At the r2SCAN+rVV10 level, K3Tl3SrI8 (R-3m) shows a unit cell volume (hexagonal axes) of 2032 Å³ and a number of atoms in the cell of 45.
According to r2SCAN+rVV10, Eu6In2NH (Fm-3m) has a unit cell volume (Z = 4) of 1040 Å³.
According to r2SCAN meta-GGA, Na6MgCd8Al8P16 (P1) has a unit cell volume of 828.8 Å³ and a number of formula units Z of 1.
According to r2SCAN meta-GGA, UFeRh2 intermetallic (Fm-3m, #225) has a unit cell volume (Z = 4) of 265.1 Å³.
According to HSE06 hybrid DFT, sphalerite-type CdSe has a unit cell volume of 231.9 Å³ and a number of formula units Z of 4.
According to BEEF-vdW, CsRbK2F4 (P4/mmm) has a unit cell volume (8 atoms) of 195.8 Å³.
According to DFT (PBEsol), the indium aluminum phosphide InAlP2 (P-4m2, #115) has a unit cell volume of 90.98 Å³, a number of formula units Z of 1 and a volume per atom of 22.74 Å³.
At the r2SCAN+rVV10 level, PdSeI2 (P-1, #2) shows a unit cell volume (8 atoms) of 241.0 Å³.
At the revPBE+D3 level, ScCu2 (I4/mmm) shows a unit cell volume of 84.72 Å³, a number of formula units Z of 2 and a volume per atom of 14.12 Å³.
According to r2SCAN+rVV10, the thallium iron gallium selenide Tl2FeGaSe4 (I-42m, #121) has a unit cell volume of 409.4 Å³ and a number of atoms in the cell of 16.
At the DFT-LDA level, HfTeSe (P3m1, #156) shows a unit cell volume of 76.70 Å³, a number of atoms in the cell of 3 and a volume per atom of 25.57 Å³.
At the PET-OMat-S (machine-learned potential) level, the iridium nickel silicide IrNiSi (F-43m, #216) shows a unit cell volume of 171.7 Å³, a number of formula units Z of 4 and a volume per atom of 14.31 Å³.
At the r2SCAN meta-GGA level, CsNaSiAs2 (Fddd, #70) shows a unit cell volume (Z = 16) of 2403 Å³.
At the r2SCAN+rVV10 level, the zirconium nitride Zr3N2 (R3m, #160) shows a unit cell volume (hexagonal axes) of 217.6 Å³ and a number of formula units Z of 3.
At the DFT (PBEsol) level, Li4SrN2 (I41/amd) shows a unit cell volume (Z = 4) of 382.9 Å³.
According to r2SCAN+rVV10, the sodium thallium scandium fluoride NaTl2ScF6 (Fm-3m, #225) has a unit cell volume of 616.4 Å³ and a number of atoms in the cell of 40.
According to DFT (PBEsol), Pd3Al intermetallic (I4/mcm, #140) has a unit cell volume (16 atoms) of 228.7 Å³ and a volume per atom of 14.29 Å³.
According to SCAN+rVV10, Sc2SbTe (R3m, #160) has a unit cell volume (hexagonal axes) of 304.7 Å³ and a number of atoms in the cell of 12.
According to DFT (PBEsol), NaLaScNbO6 (C2/m, #12) has a unit cell volume of 503.8 Å³, a number of formula units Z of 4 and a volume per atom of 12.60 Å³.
At the PBE+U level, the sodium manganese oxide Na6Mn7O14 (R-3, #148) shows a unit cell volume (hexagonal axes) of 929.1 Å³ and a number of atoms in the cell of 81.
At the r2SCAN+rVV10 level, In3AsS6 (C2/m, #12) shows a unit cell volume (40 atoms) of 884.8 Å³.
According to DFT (PBEsol), HgIn4As4O (R3m, #160) has a unit cell volume (hexagonal axes) of 783.4 Å³ and a number of atoms in the cell of 30.
According to r2SCAN+rVV10, the barium calcium manganese telluride BaCaMnTe3 (Cmcm, #63) has a unit cell volume of 799.4 Å³ and a number of atoms in the cell of 24.
At the PET-MAD-S 1.6 (machine-learned potential) level, ordered GeS0.5Se0.5 (R-3m, #166) shows a unit cell volume (hexagonal axes, 12 atoms) of 253.8 Å³.